AFQMC on cohesion (against r²SCAN) predicts that B1 cadmium monoxide has a ΔE_coh (AFQMC − DFT) of 0.01 eV/atom.
AFQMC on cohesion (against r²SCAN+rVV10) gives SiAsS [C2/m] a ΔE_coh (AFQMC − DFT) of -0.06 eV/atom.